Calculated properties

When natrotantite (Na2Ta4O11) is calculated with r2SCAN+D4, the unit cell volume (hexagonal axes) is 1220 Å³ and the number of formula units Z is 6. We ran rVV10 on K3SmAs2S8 (space group C2/c) and found that its unit cell volume is 1533 Å³ and its number of formula units Z is 4. We ran r2SCAN on Cu5NiSn2 (space group Pmm2) and found that its unit cell volume (8 atoms) is 110.0 Å³. We ran PBEsol on Ca2PbSb2 (space group Immm) and found that its unit cell volume is 292.9 Å³ and its number of atoms in the cell is 10. We ran r2SCAN on EuZn2 (space group Imma) and found that its unit cell volume is 259.0 Å³, its number of formula units Z is 4 and its volume per atom is 21.58 Å³. When stillwellite-type SrBPO5 is calculated with r2SCAN, the unit cell volume is 278.4 Å³, the number of atoms in the cell is 24 and the volume per atom is 11.60 Å³. We ran EAM (force field) on TiTa2W3 (space group P4/mmm) and found that its unit cell volume (6 atoms) is 100.4 Å³. When K2Li6ThTe6 (space group R-3) is calculated with r2SCAN+rVV10, the unit cell volume (hexagonal axes) is 1284 Å³ and the number of formula units Z is 3. We ran r2SCAN on SrAg2In5 (space group Immm) and found that its unit cell volume (Z = 2) is 402.8 Å³ and its volume per atom is 25.18 Å³. We ran LDA on KLaO2 (space group P63/mmc) and found that its unit cell volume is 140.6 Å³ and its number of formula units Z is 2. We ran PBE+U on Cr2BiCo3O8 (space group R-3m) and found that its unit cell volume (hexagonal axes, Z = 3) is 501.5 Å³ and its volume per atom is 11.94 Å³. When Gd2ZnTiO6 (space group P21/c) is calculated with PBE, the unit cell volume (Z = 2) is 239.0 Å³. When WSSe (space group R3m) is calculated with rev-vdW-DF2, the unit cell volume (hexagonal axes, Z = 3) is 175.1 Å³ and the volume per atom is 19.46 Å³. We ran HSE06 on Zr2GaC (space group C2/m) and found that its unit cell volume (8 atoms) is 134.3 Å³. When TaNiSi (space group Pnma) is calculated with PBEsol, the unit cell volume is 157.7 Å³ and the number of formula units Z is 4. When Y3ScO6 (space group R-3) is calculated with r2SCAN+rVV10, the unit cell volume (hexagonal axes) is 840.0 Å³ and the number of atoms in the cell is 60.